[r²SCAN] MoGe2 (Fddd): volume of the conventional unit cell = 367.7 Å³, number of atoms in the cell = 24